At the PET-OMat-S (machine-learned potential) level, trilithium tantalate (Pmma, orthorhombic) shows an energy relative to the Pmn21 ordering of 148.1 meV/atom.